Computed values

Task: estimate the r2SCAN result for NbCoAs (Pnma).
Answer: net moment m per formula unit 0.82 Bohr magnetons

Q: What does vdW-DF-cx give for Ca4GdO10B3 (Cm)?
A: The net moment m per formula unit is 7.00 Bohr magnetons.

Task: estimate the HSE06 result for RhEuSi (P4/nmm) (remark: doubtful: it relaxed to a cell whose proportions differ from the given one's by over 8%; other calculations of this phase find no net moment).
Answer: net moment m per formula unit 7.38 Bohr magnetons

Q: What does HISS give for La2FeGaC (P4/mmm) (remark: another spin order may be lower)?
A: The net moment m per formula unit is 2.53 Bohr magnetons.